* YScPd2Sb2 [Pm, #6]: r²SCAN Sb 5s orbital occupancy per atom 1.5, mean energy of the filled antimony 5s states measured from the valence band edge -10.17 eV, Sb 5p orbital occupancy per atom 3.8, mean energy of the filled antimony 5p states measured from the valence band edge -3.34 eV
* SiO2 [P6322, #182], conduction electrons: HSE06 + spin-orbit coupling 300 K Seebeck coefficient when doped to 1e+18 carriers per cubic centimeter -420 μV K⁻¹, 300 K Seebeck coefficient when doped to 1e+19 carriers per cubic centimeter -228 μV K⁻¹, 300 K Seebeck coefficient when doped to 1e+20 carriers per cubic centimeter -77 μV K⁻¹
* TlCoTiS3 [P21/m, #11]: r2SCAN shifted to the HSE06 gap nb(589 nm) 3.50, refractive index at 589 nm for light polarized at 14° to a 3.41, n(589 nm) at 39° from c 4.51
* chalcopyrite-type ZnSiP2, lead substituting for silicon, Pb doping level: 10%: GW (G0W0 from PBEsol) computed maximum bandgap in the neighbourhood of the Fermi energy 1.836 eV, computed ε(lowest unoccupied) − ε(highest occupied) 1.836 eV; vs experiment: undoped ZnSiP2 (chalcopyrite, I-42d): band gap = 2.07 eV (298 K, pseudodirect, possibly indirect)